DFT results

According to harmonic phonons (r2SCAN, with PBE+U's Born charges), VSrHO₂ (P4/mmm, no. 123) has a high-to-low edge ratio of the lowest-lying vibrational band gap at the r2SCAN level (1 if no gap opens) of 1.69, a highest r2SCAN phonon frequency of 1810 cm⁻¹, a minimum optical phonon frequency at q = 0 (r2SCAN, imaginary given as negative) of 166 cm⁻¹ and a C_v (r2SCAN, harmonic, T = 298 K) of 88.0 J/(mol K).